First-principles data

- LuPdCuCd (F-43m): r²SCAN reflectance (450 nm) 29 %, reflectance (550 nm) 69 %, reflectance (633 nm) 85 %, reflectance (650 nm) 86 %